Task: estimate the LAK result for TiPtCuIn in No. 216.
Answer: conventional cell volume 263.6 Å³ and number of atoms in the cell 16

Q: What does DFT (LDA) give for KVN2 in Fd-3m?
A: The unit-cell volume (Z = 8) is 529.7 Å³.

Task: estimate the PET-MAD-S 1.6 (machine-learned potential) result for ordered Mg0.2Zn0.8S0.8Se0.2 in No. 160.
Answer: volume of the unit cell (hexagonal axes, 30 atoms) 624.3 Å³

Q: What does SCAN give for SrMg5N2Sb2 in No. 139?
A: The conventional cell volume (Z = 2) is 364.5 Å³.

Task: estimate the Hartree-Fock result for Rb2MnGeS4 in No. 121.
Answer: unit cell volume 477.6 Å³, number of atoms in the cell 16 and volume per atom 29.85 Å³

Q: What does DFT (r2SCAN) give for La3O4F in R-3m?
A: The cell volume V (hexagonal axes) is 474.2 Å³ and the number of formula units Z is 3.

Q: What does DFT-PBE give for CaNi2Ag in No. 141?
A: The unit cell volume is 579.5 Å³ and the number of atoms in the cell is 32.

Q: What does DFT (r2SCAN) give for Sr3TcH7 in P63/mmc?
A: The cell volume V is 334.6 Å³ and the number of formula units Z is 2.

Q: What does r2SCAN+U give for FeOsO4 in No. 12?
A: The unit cell volume is 255.4 Å³ and the number of atoms in the cell is 24.

Task: estimate the DFT (r2SCAN) result for WRhPtNi in No. 119.
Answer: conventional cell volume 109.6 Å³ and number of formula units Z 2

Task: estimate the GFN1-xTB (tight binding) result for GaAl2P3 in No. 44.
Answer: unit cell volume 261.0 Å³, number of formula units Z 2 and volume per atom 21.75 Å³

Q: What does DFT (r2SCAN) give for Sc6HfZr5 in No. 12?
A: The volume of the conventional unit cell is 567.8 Å³ and the number of formula units Z is 2.

Task: estimate the DFT-PBEsol result for La3RuAl2O9 in No. 123.
Answer: volume of the conventional unit cell (Z = 1) 168.0 Å³

Task: estimate the PBEsol+D3(BJ) result for alpha′-Ag3In.
Answer: unit cell volume 67.64 Å³, number of atoms in the cell 4 and volume per atom 16.91 Å³

Task: estimate the DFT (r2SCAN) result for Mo3S4 in No. 2.
Answer: conventional cell volume 227.5 Å³, number of formula units Z 2 and volume per atom 16.25 Å³

Q: What does mBEEF give for Th3P4-type hafnium(IV) nitride?
A: The volume of the conventional unit cell is 296.1 Å³ and the number of formula units Z is 4.

Task: estimate the MACE-MPA-0 (machine-learned potential) result for La2PN in No. 123.
Answer: cell volume (4 atoms) 92.84 Å³ and volume per atom 23.21 Å³

Q: What does B3LYP give for BeCd7SnSi7As12P4 in No. 1?
A: The unit-cell volume is 770.9 Å³, the number of formula units Z is 1 and the volume per atom is 24.09 Å³.

Q: What does r2SCAN+rVV10 give for Ba4Pt2AuZn in No. 187?
A: The unit-cell volume (8 atoms) is 307.1 Å³.

Task: estimate the DFT (r2SCAN) result for La6BiSbO6 in Cm.
Answer: cell volume 625.0 Å³ and number of formula units Z 2

Task: estimate the DFT (r2SCAN) result for Zr2Al in No. 187.
Answer: volume of the unit cell (Z = 1) 64.77 Å³ and volume per atom 21.59 Å³

Task: estimate the MACE-MPA-0 (machine-learned potential) result for Li4CuAsF3 in No. 191.
Answer: volume of the unit cell 125.7 Å³ and number of atoms in the cell 9

Task: estimate the DFT (r2SCAN) result for Au13Si2 in No. 2.
Answer: unit cell volume (Z = 1) 271.4 Å³ and volume per atom 18.09 Å³

Q: What does DFT-PBE give for Ir3RhAl4 in Im-3m?
A: The volume of the unit cell (Z = 2) is 218.7 Å³.

Q: What does SevenNet-l3i5 (machine-learned potential) give for CdFeSSe in No. 8 (remark: doubtful)?
A: The unit-cell volume (8 atoms) is 197.4 Å³.

Q: What does DFT (r2SCAN) give for MoFeB in No. 62?
A: The conventional cell volume is 126.0 Å³, the number of atoms in the cell is 12 and the volume per atom is 10.50 Å³.

Task: estimate the DFT (r2SCAN) result for Pd2ZnAs in Cmcm.
Answer: unit cell volume (Z = 4) 250.2 Å³

Task: estimate the DFT (r2SCAN) result for lithium thulium oxide (LiTmO2) in No. 141.
Answer: cell volume 191.8 Å³ and number of atoms in the cell 16

Q: What does DFT-PBEsol give for calcium nitride chloride (Ca2NCl) in No. 194?
A: The conventional cell volume is 148.5 Å³ and the number of atoms in the cell is 8.

Q: What does PET-OMat-S (machine-learned potential) give for Sc2CuGa2 in No. 127?
A: The unit cell volume is 181.0 Å³ and the number of atoms in the cell is 10.

Q: What does DFT (r2SCAN) give for Hf4SeS in P4mm?
A: The volume of the unit cell is 120.0 Å³ and the number of formula units Z is 1.

Task: estimate the DFT (r2SCAN) result for Ac5Sn4 in No. 64.
Answer: volume of the conventional unit cell 1361 Å³, number of formula units Z 4 and volume per atom 37.81 Å³